{"formula": "Y2TiAl", "sg": "Fm-3m", "xc": "r²SCAN", "volume of the conventional unit cell (Z = 4) [Å³]": 396.8}
{"formula": "Cu2ZnGeSe4", "sg": "I-4", "xc": "HSE06+D3", "unit cell volume (Z = 2) [Å³]": 337.8}
{"formula": "MgZnO2", "sg": "R-3m", "xc": "PBE+D3(BJ)", "unit-cell volume (hexagonal axes) [Å³]": 115.4, "number of formula units Z": 3, "volume per atom [Å³]": 9.614}
{"formula": "TlAlS2", "sg": "I4/mcm", "xc": "HSE06", "volume of the conventional unit cell (16 atoms) [Å³]": 404.0, "volume per atom [Å³]": 25.25}
{"formula": "Si5GeN8", "sg": "Cc, No. 9", "xc": "r²SCAN", "cell volume [Å³]": 600.8, "number of formula units Z": 4}
{"formula": "Nb2RuCu", "sg": "P4/mmm", "xc": "vdW-DF2", "unit cell volume [Å³]": 67.11, "number of atoms in the cell": 4}
{"formula": "TaVCo6", "sg": "Pmm2", "xc": "MACE-MPA-0 (machine-learned potential)", "unit cell volume (8 atoms) [Å³]": 93.63}
{"formula": "SiSe2", "sg": "I-42d, No. 122", "xc": "revPBE", "unit cell volume (Z = 4) [Å³]": 348.3, "volume per atom [Å³]": 29.02}